HSE06 predicts that CoOs(NH<sub>3</sub>)<sub>6</sub>(SCN)<sub>6</sub> in P-1, triclinic has a largest unsigned sphere-projected magnetic moment among osmium sites of 0.58 μ_B. r2SCAN+U gives Cu3Mn3O8 in R-3m a volume magnetization μ<sub>0M</sub> of 0.65 T and a spin polarisation at the Fermi level of 100 %. PET-OMat-S (machine-learned potential) gives MnGeF6 in P-1 a θ<sub>D</sub>^el of 343.5 K. HSE06 + spin-orbit coupling predicts that holes in beta-Mg2P2O7 in C2/m has a thermoelectric power at 300 K and a carrier density of 1e+18 cm⁻³ of 635 μV K⁻¹, a thermoelectric power at 300 K and a carrier density of 1e+19 cm⁻³ of 437 μV K⁻¹, a thermoelectric power at 300 K and a carrier density of 1e+20 cm⁻³ of 246 μV K⁻¹ and a thermoelectric power at 300 K and a carrier density of 1e+21 cm⁻³ of 91 μV K⁻¹. the study of adsorption in HSE06 (starting from r2SCAN+rVV10's structures) gives the HfMoSb<sub>4</sub>(010) surface in Cm, monoclinic an energy of hydrogen adsorption with the Heyd–Scuseria–Ernzerhof (HSE06) functional of -1.25 eV. HSE06 + spin-orbit coupling predicts that InGeS<sub>3</sub> in C2/m, monoclinic has an intrinsic conductivity per unit relaxation time (σ/τ) at T = 900 K of 0.0022 ×10¹⁸ per Ω m s. r2SCAN predicts that SrPd<sub>5</sub> in F-43m, cubic has a ν<sub>H</sub> of 0.373, a longitudinal sound speed in the polycrystalline material of 4.114 km/s, a transverse acoustic velocity v<sub>T</sub> in polycrystalline form of 1.853 km/s and a θ<sub>D</sub>^el of 237.4 K. r2SCAN predicts that Mn<sub>2</sub>RhSe<sub>4</sub> in Cm, monoclinic (evaluated at temperature T = 600 K) (remark: metallic, and in good metals electrons carry most of the heat; the lattice part leaves out scattering by electrons, so may be too high) has a lattice contribution to the thermal conductivity parallel to a of 0.79 W/(m K), a b-direction phonon thermal conductivity k<sub>ph</sub> of 1.3 W/(m K) and a phonon thermal conductivity parallel to c of 0.87 W/(m K). r2SCAN predicts that Sr<sub>2</sub>Pd<sub>2</sub>Au in Immm, orthorhombic has a width of the photon-energy range with hyperbolic dispersion of 0.00 eV and a mean ε2 over 800–2500 nm (interband only, no Drude term) of 20. r2SCAN + spin-orbit coupling gives electrons in BaGa2As2O7 in R32 a thermoelectric power at 600 K and a carrier density of 1e+18 cm⁻³ of -728 μV K⁻¹, a thermoelectric power at 600 K and a carrier density of 1e+19 cm⁻³ of -530 μV K⁻¹, a thermoelectric power at 600 K and a carrier density of 1e+20 cm⁻³ of -331 μV K⁻¹ and a thermoelectric power at 600 K and a carrier density of 1e+21 cm⁻³ of -134 μV K⁻¹. RPA gives YNiAl in P-62m, hexagonal (r²SCAN-relaxed geometry) an atomisation energy per atom of 4.54 eV/atom. r2SCAN shifted to the HSE06 gap gives Ca<sub>2</sub>LuSbO<sub>6</sub> in R-3, rhombohedral a direct absorption onset at α = 1 μm⁻¹ of 5.90 eV, a calculated offset of the absorption onset above the band gap of 0.31 eV, a direct absorption onset at α = 10 μm⁻¹ of 6.49 eV, a direct contribution to the absorption coefficient at 589 nm of 0.00 per μm and an ideal PCE at 0.5 μm absorber thickness (direct transitions only) of 0.0 %. HSE06 predicts that CsSiS<sub>3</sub> in P-1, triclinic (remark: doubtful: the cell's symmetry or starting geometry may have kept it from a lower structure) has a lowest q = 0 optical phonon frequency ν<sub>opt</sub> (minus sign if imaginary) of 50.22 cm-1. LDA gives iridium(IV) oxide in P4<sub>2</sub>/mnm, tetragonal (uniaxially strained by +2% along [110]) a D(E) averaged from about 0.2 eV below to about 0.2 eV above E<sub>F</sub> of 0.480 states/eV per atom, an E(ε) − E(0) of 5.892 meV atom⁻¹ and a uniaxial tensile stress (negative in compression) of 9.214 GPa. r2SCAN predicts that NiRh<sub>7</sub> in Fm-3m, cubic has a CIELAB lightness L* of 92, a CIELAB a* (+ red, − green) of 0.00, a CIELAB yellow-blue coordinate b* of 3 and a colour coordinate C* (CIELAB) of 3. r2SCAN predicts that Ba<sub>2</sub>NbMoN<sub>5</sub> in Cmc2<sub>1</sub>, orthorhombic has an EFG tensor eigenvalue V<sub>zz</sub> for Nb of 8.22 ×10²¹ V/m², a η of the EFG at Nb of 0.77, an abs(C<sub>Q</sub>) for Nb of 63.6 MHz, a highest Nb NQR frequency of 10.1 MHz, an EFG tensor eigenvalue V<sub>zz</sub> for Mo of -9.00 ×10²¹ V/m² and a η of the EFG at Mo of 0.52. PBEsol, with independent particles gives Heusler Ni<sub>2</sub>TaAl (gap: HSE06, wavelength: 365, period: 100, width: 30, height: 150) a film RI at 365 nm of 3.95 and a film k at 365 nm of 2.94. r2SCAN predicts that Ni<sub>7</sub>Pd in P-6m2, hexagonal has a DOS at the Fermi level of 1.37 per eV per atom. r2SCAN predicts that Dy<sub>3</sub>Os in Pnma, orthorhombic has a ⟨V<sub>Bader</sub>⟩(Dy) of 22.8 Å3 and a ⟨V<sub>Bader</sub>⟩(Os) of 36.4 Å3. r2SCAN gives the CaTiGeO<sub>5</sub>(100) surface in C2/c, monoclinic (terminated by O over O and CaTiGeO) a specific surface energy of 0.8 J m⁻². r2SCAN+U gives BaLaMnO<sub>4</sub> in Pnma, orthorhombic an E_above_hull of 0.0 meV atom⁻¹ and a ρ<sub>calc</sub> of 6.38 g/cc. HSE06 gives PbBiAsS5 in P-1 a ρ<sub>calc</sub> of 5.076 g/cc, a mean NN distance of 2.355 angstrom, a length of lattice vector a of 6.959 angstrom, a b lattice parameter of 8.275 angstrom, a unit cell dimension c of 8.521 angstrom and an average distance from the S site to its first coordination shell of 2.432 angstrom. r2SCAN+rVV10 shifted to the HSE06 gap predicts that (H<sub>3</sub>O)CF<sub>3</sub>SO<sub>3</sub> in P2<sub>1</sub>/c, monoclinic has a direct absorption onset at α = 1 μm⁻¹ of 9.16 eV, a calculated offset of the absorption onset above the band gap of 0.56 eV, a direct absorption onset at α = 10 μm⁻¹ of 9.48 eV, a direct contribution to the absorption coefficient at 589 nm of 0.00 per μm and an ideal PCE at 0.5 μm absorber thickness (direct transitions only) of 0.0 %. PET-OMat-S (machine-learned potential) gives YLaSi<sub>2</sub> in Amm2, orthorhombic a formation energy of -0.8 eV/atom. PBEsol predicts that LiV2N3 in Cmcm has a ρ<sub>calc</sub> of 4.24 g/cc, an E<sub>compound</sub> − E<sub>competing</sub> phases of 60 meV atom⁻¹ and a DOS(E<sub>F</sub>) of 0.51 per eV per atom. r2SCAN+rVV10 gives ordered Mg<sub>0.5</sub>Zn<sub>0.5</sub>S in Pna2<sub>1</sub>, orthorhombic an effective hole mass m<sub>h</sub>* along the direction of largest mass of 1.74 m₀, an energy separation to the next band at the valence band maximum of 0.00 eV, a minimum energy spacing between the highest and second-highest valence bands near the band edge of 0.00 eV and an abs(E<sub>v</sub>↑ − E<sub>v</sub>↓) of 0.00 eV. r2SCAN predicts that Gd<sub>3</sub>WB<sub>7</sub> in Cmcm, orthorhombic (remark: metallic, and in good metals electrons carry most of the heat) has a K/G of 1.18, a v<sub>l</sub> of 6.30 km/s, a shear wave velocity of 3.97 km/s, an average speed of sound of 4.37 km/s, a T<sub>D</sub> of 565 K and a minimum phonon thermal conductivity of 1.5 W/(m K). PBEsol+DMFT predicts that Co3CuAl3 in R3m has a largest persistent d-electron local moment in the paramagnet of 1.049 μ_B, a max. instantaneous d moment of 1.679 μ_B and a m*/m<sub>band</sub> of 2.327. r2SCAN gives TmBi<sub>2</sub>Se<sub>4</sub>Br in P4/mmm, tetragonal a net spin moment of 0.2 μB per atom. r2SCAN gives K<sub>2</sub>Po(OH)<sub>6</sub> in R-3, rhombohedral an energy separation between the two highest valence bands of 1.79 eV. r2SCAN gives Co<sub>2</sub>Te<sub>5</sub> in C2/c, monoclinic a resistivity–mean free path product along the worst axis of 42.4 ×10⁻¹⁶ Ω m² and a current spin polarisation P of 74 %. r2SCAN predicts that VIrP in Pnma has a maximum sphere-projected spin moment of 1.71 μ_B and an energy by which the best altermagnetic configuration is favored over the best non-altermagnetic one of -115 meV per magnetic atom.